Computed values

Crystal & Symmetry & Theory & Result & measured \\
\hline
SrIr$_{2}$As$_{2}$ & #139 & r2SCAN & E_above_hull 29 meV per atom; cohesive energy of the solid 5.05 eV per atom; Fermi-level density of states 0.41 per eV per atom; unenhanced Sommerfeld coefficient γ 4.85 mJ/(mol K²); mass density 10.22 g/cm3; SOC-corrected formation energy -0.673 eV per atom & - \\
BaIrZnAl$_{2}$ & #123 & r2SCAN & E_above_hull 67 meV per atom; cohesive energy of the solid 4.10 eV per atom; Fermi-level density of states 0.42 per eV per atom; unenhanced Sommerfeld coefficient γ 4.95 mJ/(mol K²); mass density 6.55 g/cm3; SOC-corrected formation energy -0.534 eV per atom & - \\
Mg$_{4}$Cu$_{5}$Zn & #123 & r2SCAN & E_above_hull 77 meV per atom; cohesive energy of the solid 2.85 eV per atom; Fermi-level density of states 0.27 per eV per atom; unenhanced Sommerfeld coefficient γ 6.4 mJ/(mol K²); mass density 5.46 g/cm3 & - \\
La$_{7}$Cu$_{3}$ & #186 & r2SCAN & E_above_hull 14 meV per atom; cohesive energy of the solid 4.01 eV per atom; Fermi-level density of states 0.84 per eV per atom; unenhanced Sommerfeld coefficient γ 19.7 mJ/(mol K²); mass density 6.38 g/cm3 & - \\
Y$_{7}$In & #225 & r2SCAN & E_above_hull 112 meV per atom; cohesive energy of the solid 3.98 eV per atom; Fermi-level density of states 0.62 per eV per atom; unenhanced Sommerfeld coefficient γ 11.60 mJ/(mol K²); mass density 4.86 g/cm3 & - \\
Ba3PaRu2O9 & P-3m1 & r2SCAN & E_above_hull 21 meV per atom; cohesive energy of the solid 6.01 eV per atom; Fermi-level density of states 0.12 per eV per atom; unenhanced Sommerfeld coefficient γ 4.2 mJ/(mol K²); mass density 7.70 g/cm3; SOC-corrected formation energy -2.644 eV per atom & - \\
Ti$_{6}$FeAs$_{2}$ & #189 & r2SCAN & E_above_hull 44 meV per atom; cohesive energy of the solid 4.93 eV per atom; Fermi-level density of states 0.61 per eV per atom; unenhanced Sommerfeld coefficient γ 12.87 mJ/(mol K²); mass density 5.86 g/cm3 & - \\
PtAu$_{2}$Zn$_{6}$ & #69 & r2SCAN & E_above_hull 47 meV per atom; cohesive energy of the solid 2.64 eV per atom; Fermi-level density of states 0.24 per eV per atom; unenhanced Sommerfeld coefficient γ 5.04 mJ/(mol K²); mass density 12.24 g/cm3; SOC-corrected formation energy -0.264 eV per atom & - \\
Ru & P63/mmc & r2SCAN & E_above_hull 89 meV per atom; cohesive energy of the solid 6.21 eV per atom; Fermi-level density of states 1.06 per eV per atom; unenhanced Sommerfeld coefficient γ 2.49 mJ/(mol K²); mass density 12.4 g/cm3 & Ru (A3, P63/mmc): Sommerfeld coefficient 2.8 mJ/(mol K²); Ru (hcp, P63/mmc): cohesive energy 6.615 eV per atom (0 K), density 12.2 g/cm³ (293 K) \\
ZrTe2S & P21/m & r2SCAN+rVV10 & E_above_hull 55 meV per atom; cohesive energy of the solid 4.56 eV per atom; Fermi-level density of states 0.18 per eV per atom; unenhanced Sommerfeld coefficient γ 1.68 mJ/(mol K²); mass density 5.72 g/cm3; SOC-corrected formation energy -1.038 eV per atom & - \\
BaAu2P4 & Fddd & r2SCAN & lattice vibrational entropy at 50 K 46.9 J/(mol K); lattice vibrational entropy at 100 K 104.3 J/(mol K); lattice vibrational entropy at 200 K 187.6 J/(mol K); lattice vibrational entropy at 298 K 247.1 J/(mol K); lattice vibrational entropy at 600 K 361.9 J/(mol K); lattice vibrational entropy at 1000 K 449.4 J/(mol K) & - \\
Rh$_{2}$GeSb & #11 & r2SCAN & E_above_hull 17 meV per atom; cohesive energy of the solid 4.88 eV per atom; Fermi-level density of states 0.17 per eV per atom; unenhanced Sommerfeld coefficient γ 1.60 mJ/(mol K²); mass density 9.80 g/cm3; SOC-corrected formation energy -0.546 eV per atom & - \\
cubic Laves phase TaCr$_{2}$ & - & r2SCAN & lattice vibrational entropy at 50 K 5.4 J/(mol K); lattice vibrational entropy at 100 K 22.5 J/(mol K); lattice vibrational entropy at 200 K 57.6 J/(mol K); lattice vibrational entropy at 298 K 83.4 J/(mol K); lattice vibrational entropy at 600 K 133.2 J/(mol K); lattice vibrational entropy at 1000 K 171.0 J/(mol K) & standard entropy 88.1 J/(mol K) (cubic, 298 K) \\
Nb2WAl & Fm-3m & PBEsol+DMFT & electronic specific heat coefficient C$_{el}$/T 13.464 mJ/(mol K²) & - \\
K$_{3}$Na$_{2}$IrO$_{6}$ & #12 & r2SCAN & E_above_hull 11 meV per atom; cohesive energy of the solid 3.78 eV per atom; Fermi-level density of states 0.55 per eV per atom; unenhanced Sommerfeld coefficient γ 15.5 mJ/(mol K²); mass density 4.38 g/cm3; SOC-corrected formation energy -1.385 eV per atom & - \\
CaAgBi & P63mc & r2SCAN+rVV10 & lattice vibrational entropy at 50 K 24.9 J/(mol K); lattice vibrational entropy at 100 K 59.7 J/(mol K); lattice vibrational entropy at 200 K 105.9 J/(mol K); lattice vibrational entropy at 298 K 134.7 J/(mol K); lattice vibrational entropy at 600 K 186.3 J/(mol K); lattice vibrational entropy at 1000 K 224.4 J/(mol K) & - \\